| compound | space group | method | mean atomic volume [Å³/atom] |
|---|---|---|---|
| ordered Zr₀.₇₅Ti₀.₂₅TaSi | I4mm | r2SCAN+SOC | 17.8 |